formula; symmetry; theory; result
BaMnF4; Cmc21; r2SCAN+U, at 300 K with vibrations; "volume of the conventional unit cell 388.3 Å³; number of atoms in the cell 24"
La₂AgPb; Fm3̄m; HSE; "volume of the conventional unit cell 485.2 Å³; number of formula units Z 4; volume per atom 30.33 Å³"
C₄H₁₂Br₄FeP; F4̄3m; HSE06+D3; "volume of the conventional unit cell (88 atoms) 1384 Å³; volume per atom 15.73 Å³"
BaNbNO₂; P4mm; vdW-DF3-opt1; "volume of the conventional unit cell 71.59 Å³; number of formula units Z 1"